DFT results

Formula, Space group, Functional, Result
CaIrSn, P-62m, r²SCAN+SOC, volume of the conventional unit cell (Z = 3) 192.6 Å³
Rb8O2Cl3, C2/m, r²SCAN+rVV10, volume of the conventional unit cell 1017 Å³; number of atoms in the cell 26
Pd2BiTe3, P-3m1, rev-vdW-DF2, volume of the conventional unit cell 319.3 Å³; number of atoms in the cell 12
Pd2GaS3, Cm, PET-MAD-S 1.6 (machine-learned potential), volume of the conventional unit cell 460.3 Å³; number of formula units Z 4
Cu2Mg5Zn10Te16, I-42m, DFT (r2SCAN), volume of the conventional unit cell (66 atoms) 1923 Å³
Nb4CN, Cmmm, DFT (r2SCAN), volume of the conventional unit cell 167.6 Å³; number of atoms in the cell 12
HfAuAl, F-43m, MS2, volume of the conventional unit cell (12 atoms) 241.0 Å³; volume per atom 20.08 Å³
Ca2Cu(PO4)2, C2/m, r²SCAN+U+rVV10, volume of the conventional unit cell (26 atoms) 328.6 Å³; volume per atom 12.64 Å³
Ga4NP2Sb, Pm, PET-MAD-S 1.6 (machine-learned potential), volume of the conventional unit cell 157.6 Å³; number of atoms in the cell 8; volume per atom 19.70 Å³
alpha-Sn, -, DFT-PBE, volume of the conventional unit cell 298.0 Å³; number of atoms in the cell 8
BeCdHgS3, Cm, PET-OMAD-S (machine-learned potential), volume of the conventional unit cell 253.7 Å³; number of formula units Z 2
TaCoSi, Pnma, DFT (r2SCAN), volume of the conventional unit cell (Z = 4) 156.4 Å³